Simulation summary

Q: What does SevenNet-l3i5 (machine-learned potential) give for KAu2PSe4 [I222] (at 4.5 GPa) (remark: doubtful: it relaxed to a cell whose proportions differ from the given one's by over 8%)?
A: The softest optical mode frequency at q = 0 (negative if unstable) is -34.88 cm-1.

Q: What does DFT (r2SCAN) give for cubic palladium diselenide?
A: The plasma frequency ω$_{p}$ is 3.5 eV, the rms Fermi velocity is 0.39 ×10⁶ m/s, the Allen–Dynes logarithmically averaged phonon energy is 12 meV, the ħω̄_2 is 15 meV, the product λ⟨ω²⟩ of electron-phonon coupling strength and mean-square phonon energy is 190 meV² and the phonon energy at 50% of the integrated e-ph coupling strength λ is 12 meV.

Q: What does DFT (r2SCAN) give for CsNa$_{2}$CuO$_{2}$ [Pnnm, #58]?
A: The valence-band separation E$_{v1}$ − E$_{v2}$ is 0.00 eV.

Task: estimate the r2SCAN with HSE06's shift result for amorphous Si82Al18 oxynitride with 74% N (remark: a learned potential made the glass).
Answer: calculated E$_{Tauc}$ 4.934 eV and refractive index at a wavelength of 633 nm 1.912

Q: What does DFT (r2SCAN) give for Tl$_{3}$Al$_{2}$(PO$_{4}$)$_{3}$ [Pnma, #62]?
A: The r²SCAN energy gap without spin-orbit interaction is 3.91 eV.

Task: estimate the DFT (r2SCAN) result for L12 NbRh$_{3}$.
Answer: ε$_{1}$ at 633 nm 2.2 and imaginary dielectric function ε$_{2}$(633 nm) 43

Q: What does DFT (r2SCAN) give for CaAgP [P2$_{1}$/m, #11]?
A: The electron density-of-states effective mass is 0.12 m₀, the effective density of states in the conduction band at room temperature is 1.1e+18 per cm³, the energy separation between the two lowest conduction bands is 0.56 eV, the effective mass of holes is 0.18 m₀, the m*$_{DOS}$,h is 0.26 m₀ and the effective density of states for holes at room temperature is 3.3e+18 per cm³.

Task: estimate the DFT (r2SCAN) result for CaBe$_{2}$N$_{2}$ [I4/mcm, #140].
Answer: rms vibrational amplitude of calcium along a single axis at T = 0 K 0.049 Å, rms vibrational amplitude of beryllium along a single axis at T = 0 K 0.059 Å and rms vibrational amplitude of nitrogen along a single axis at T = 0 K 0.058 Å